DFT results

AuPd4La2Sb3 (P-4m2) by r²SCAN → volume-specific absorption cross-section σ_abs/V of a small sphere in H₂O (400–700 nm) 19 μm²/μm³, volume-specific absorption cross-section σ_abs/V of a small sphere in H₂O (700–1350 nm) 7.6 μm²/μm³
Heusler GaTiRu2 (Fm-3m) by r²SCAN → volume-specific absorption cross-section σ_abs/V of a small sphere in H₂O (400–700 nm) 6.4 μm²/μm³, volume-specific absorption cross-section σ_abs/V of a small sphere in H₂O (700–1350 nm) 5.7 μm²/μm³
V6Au (R-3) by r²SCAN → volume-specific absorption cross-section σ_abs/V of a small sphere in H₂O (400–700 nm) 10 μm²/μm³, volume-specific absorption cross-section σ_abs/V of a small sphere in H₂O (700–1350 nm) 3.4 μm²/μm³
PtNb2Se2S4 (C2/m) by r2SCAN+rVV10 → volume-specific absorption cross-section σ_abs/V of a small sphere in H₂O (400–700 nm) 7.2 μm²/μm³, volume-specific absorption cross-section σ_abs/V of a small sphere in H₂O (700–1350 nm) 5.0 μm²/μm³
CoFe3Mo2 (P6_3/mmc) by r²SCAN → volume-specific absorption cross-section σ_abs/V of a small sphere in H₂O (400–700 nm) 9.1 μm²/μm³, volume-specific absorption cross-section σ_abs/V of a small sphere in H₂O (700–1350 nm) 3.3 μm²/μm³
GaY3O (Pm-3m) by r²SCAN → volume-specific absorption cross-section σ_abs/V of a small sphere in H₂O (400–700 nm) 19 μm²/μm³, volume-specific absorption cross-section σ_abs/V of a small sphere in H₂O (700–1350 nm) 4.0 μm²/μm³
Ca2Au3ZnGa4 (P-4m2) by r²SCAN → volume-specific absorption cross-section σ_abs/V of a small sphere in H₂O (400–700 nm) 25 μm²/μm³, volume-specific absorption cross-section σ_abs/V of a small sphere in H₂O (700–1350 nm) 5.2 μm²/μm³
CoSrGe3 (I4mm) by r²SCAN → volume-specific absorption cross-section σ_abs/V of a small sphere in H₂O (400–700 nm) 16 μm²/μm³, volume-specific absorption cross-section σ_abs/V of a small sphere in H₂O (700–1350 nm) 4.8 μm²/μm³
Zr2Zn2Ga (Cmmm) by r²SCAN → volume-specific absorption cross-section σ_abs/V of a small sphere in H₂O (400–700 nm) 14 μm²/μm³, volume-specific absorption cross-section σ_abs/V of a small sphere in H₂O (700–1350 nm) 5.6 μm²/μm³
Hf2CuZn3 (Fmmm) by r²SCAN → volume-specific absorption cross-section σ_abs/V of a small sphere in H₂O (400–700 nm) 19 μm²/μm³, volume-specific absorption cross-section σ_abs/V of a small sphere in H₂O (700–1350 nm) 6.7 μm²/μm³
Sr2NiAuN (P4/mmm) by r²SCAN → volume-specific absorption cross-section σ_abs/V of a small sphere in H₂O (400–700 nm) 30 μm²/μm³, volume-specific absorption cross-section σ_abs/V of a small sphere in H₂O (700–1350 nm) 8.5 μm²/μm³
HfTi2B6 (P6/mmm) by r²SCAN → volume-specific absorption cross-section σ_abs/V of a small sphere in H₂O (400–700 nm) 15 μm²/μm³, volume-specific absorption cross-section σ_abs/V of a small sphere in H₂O (700–1350 nm) 4.4 μm²/μm³